Computed values

Compound; Symmetry; Method; Result
Mg₄S₂SeTe; No. 156; DFT (r2SCAN); "unit-cell volume 208.0 Å³; number of formula units Z 1"
TaNbN₂; No. 187; DFT (PBEsol); "unit cell volume 41.67 Å³; number of formula units Z 1"
Ca₂SSe; No. 160; BLYP; volume of the unit cell (hexagonal axes, 12 atoms) 312.9 Å³
Sc₂F₃Br₃; No. 146; SevenNet-0+D3(BJ) (machine-learned potential); "unit cell volume (hexagonal axes) 550.3 Å³; number of formula units Z 3; volume per atom 22.93 Å³"
Y₃LuSc₂O₉; No. 156; DFT (PBEsol); "cell volume V 185.2 Å³; number of atoms in the cell 15"
Ga₂O₃; No. 115; DFT (r2SCAN); "volume of the conventional unit cell 55.96 Å³; number of formula units Z 1"
Mg₃Be₄STe₆; No. 160; DFT (r2SCAN); conventional cell volume (hexagonal axes, 42 atoms) 1078 Å³
Mg₅Cd₂O₇; No. 139; revPBE+D3(BJ); unit-cell volume (28 atoms) 303.7 Å³
ScCuCdP₂; No. 156; r2SCAN+rVV10; "unit cell volume 91.50 Å³; number of formula units Z 1"
Li₂TiO₃; No. 71; rigid-ion Morse (force field); cell volume (Z = 2) 106.0 Å³
Lu₂RuB₆; No. 55; DFT (r2SCAN); "volume of the unit cell 365.0 Å³; number of atoms in the cell 36"
Ge₂ClF₃; No. 19; r2SCAN+rVV10; unit cell volume (24 atoms) 442.1 Å³
Fe₄Co; No. 12; EAM (force field); cell volume (Z = 2) 116.1 Å³
Tl6AsPO8; P3; MACE-MPA-0 (machine-learned potential); "conventional cell volume 375.1 Å³; number of atoms in the cell 16; volume per atom 23.45 Å³"
BeCdSeTe; No. 25; DFT (PBEsol); unit cell volume (Z = 1) 99.26 Å³
Cs₂SO₄; No. 62; r2SCAN0; unit cell volume (28 atoms) 561.4 Å³
K2S; P63/mmc; DFT (PBEsol); "volume of the conventional unit cell 166.1 Å³; number of formula units Z 2"
CaZrTeO₆; No. 149; optPBE-vdW; "cell volume 127.0 Å³; number of atoms in the cell 9"
YCoAl₅; No. 123; DFT (r2SCAN); unit cell volume (Z = 1) 119.4 Å³
Sn₃PbS₄; No. 221; DFT-LDA; "unit cell volume 187.0 Å³; number of atoms in the cell 8"
FePtSb; No. 189; MACE-MPA-0 (machine-learned potential); "unit cell volume 154.2 Å³; number of formula units Z 3; volume per atom 17.14 Å³"
Cu₂MnGaSe₄; No. 121; DFT (r2SCAN); unit cell volume (Z = 2) 353.3 Å³
Ag2ClBr; R-3m; PET-MAD-S 1.6 (machine-learned potential); conventional cell volume (hexagonal axes, 12 atoms) 273.7 Å³
Sc₂VPd₉; No. 123; DFT (r2SCAN); "unit cell volume 183.4 Å³; number of formula units Z 1; volume per atom 15.28 Å³"